V$_{3}$TiC$_{4}$ (Pm-3m, #221) by PBEsol -> directionally averaged linear coefficient of thermal expansion (CTE) at 300 K 6.368 ×10⁻⁶ K⁻¹, Grüneisen parameter at 300 K 1.853, constant-pressure heat capacity (Cp) at 300 K 140.88 J/(mol K), entropy at 298.15 K 108.24 J/(mol K)